Computed values

We ran r²SCAN on Ni<sub>4</sub>AlSi (Pmc2<sub>1</sub>, No. 26) and found that its Ni 3d orbital occupancy per atom is 8.9, its centroid of the occupied Ni 3d PDOS (E<sub>F</sub> = 0) is -2.20 eV, its Al 3p orbital occupancy per atom is 2.5, its centroid of the occupied Al 3p PDOS (E<sub>F</sub> = 0) is -4.35 eV, its Si 3p orbital occupancy per atom is 3.0 and its centroid of the occupied Si 3p PDOS (E<sub>F</sub> = 0) is -4.94 eV.
When δ′-LiAl3 (Pm-3m) is calculated with r²SCAN, the Al 3p orbital occupancy per atom is 2.2 and the centroid of the occupied Al 3p PDOS (E<sub>F</sub> = 0) is -3.66 eV.
We ran r²SCAN on hexagonal tantalum diboride and found that its Ta 5d orbital occupancy per atom is 4.0, its centroid of the occupied Ta 5d PDOS (E<sub>F</sub> = 0) is -5.05 eV, its B 2p orbital occupancy per atom is 2.5 and its centroid of the occupied B 2p PDOS (E<sub>F</sub> = 0) is -6.86 eV.
We ran r²SCAN on Hf<sub>3</sub>Ru<sub>5</sub>B<sub>2</sub> (P4/mbm, No. 127) and found that its Hf 5d orbital occupancy per atom is 2.8, its centroid of the occupied Hf 5d PDOS (E<sub>F</sub> = 0) is -2.47 eV, its Ru 4d orbital occupancy per atom is 7.3, its centroid of the occupied Ru 4d PDOS (E<sub>F</sub> = 0) is -2.49 eV, its B 2p orbital occupancy per atom is 2.4 and its centroid of the occupied B 2p PDOS (E<sub>F</sub> = 0) is -4.01 eV.